DFT results

Sc₄SbN₃ (P6₃/mmc, hexagonal), 300 K / r²SCAN / 50% thermal conductivity accumulation frequency: 116 1/cm / 90% thermal conductivity accumulation frequency: 263 1/cm
K2CaHfSe4 (P2/m) / r2SCAN+rVV10 / energy above hull (E_hull): 27 meV/atom / cohesive energy E_c: 4.45 eV per atom / theoretical density: 4.66 g cm⁻³ / formation energy with SOC: -1.756 eV per atom
PbSeO4 (C2/c), (110) surface / r2SCAN+rVV10 / surface ionization potential (IP): 6.65 eV
Gd₃AlCrS₇ (P1, triclinic) / r²SCAN / elastic shear modulus: 33.7 GPa / Young modulus: 86.0 GPa / Poisson's ratio σ: 0.28 / theoretical density: 5.10 g cm⁻³ / modulus of hydrostatic compression: 64.4 GPa / universal elastic anisotropy (A_U): 0.20
Pd₂Cu (I4/mmm, tetragonal) / r²SCAN / average volume of palladium atoms by Bader partitioning: 15.2 Å^3 / average volume of copper atoms by Bader partitioning: 10.9 Å^3
FrPdAtO₆ (P312, trigonal) / r²SCAN / occupation n_4d per Pd atom: 7.8 / occupied Pd 4d band center relative to the valence band maximum: -3.58 eV / occupation n_6p per At atom: 1.6 / occupied At 6p band center relative to the valence band maximum: -5.42 eV / occupation n_2p per O atom: 4.8 / occupied O 2p band center relative to the valence band maximum: -2.28 eV
MgHg₂Se₃ (Imm2, orthorhombic), valence-band holes / r2SCAN+SOC (remark: The undoped crystal's own electrons and holes change the coefficient by 10 μV/K or more up to 10¹⁸ per cm³ at 600 K and up to 10¹⁹ at 900 K, and the second set's often at heavier doping and lower temperature too. Those values, of which some even have their sign reversed, hang on the gap, and on giving electrons and holes the same relaxation time. r2SCAN usually makes a gap too narrow. HSE06 gives these bands a gap of 0.88 eV) / 900 K Seebeck coefficient when doped to 1e+18 carriers per cubic centimeter: -135 μV/K / 900 K Seebeck coefficient when doped to 1e+19 carriers per cubic centimeter: 379 μV/K / 900 K Seebeck coefficient when doped to 1e+20 carriers per cubic centimeter: 302 μV/K / 900 K Seebeck coefficient when doped to 1e+21 carriers per cubic centimeter: 140 μV/K
wurtzite aluminum nitride (P6₃mc, hexagonal), calcium-vacancy pair (Ca_Al–V_N) / HSE / M_tot (q = +2): 0 μB / M_tot (q = +1): 1 μB / M_tot (q = 0): 0 μB / M_tot (q = -1): 1 μB / M_tot (q = -2): 0 μB
Li2YBiTe4 (P2/m) / GGA-PBEsol (remark: without LO-TO splitting) / highest-frequency Γ mode without LO–TO splitting: 218 1/cm
Ba₂FeSbS₅ (Pnma, orthorhombic) / r2SCAN+rVV10 / phonon free energy at 50 K: 31 meV/atom / phonon free energy at 100 K: 27 meV/atom / phonon free energy at 200 K: 6 meV/atom / phonon free energy at 298 K: -25 meV/atom / phonon free energy at 600 K: -164 meV/atom / phonon free energy at 1000 K: -407 meV/atom
YCu2Al5 (Immm) / r²SCAN / formation energy: -0.38 eV per atom
Zr3InS (C2/m) / r²SCAN / average volume of zirconium atoms by Bader partitioning: 19.1 Å^3 / average volume of indium atoms by Bader partitioning: 27.3 Å^3 / average volume of sulfur atoms by Bader partitioning: 20.8 Å^3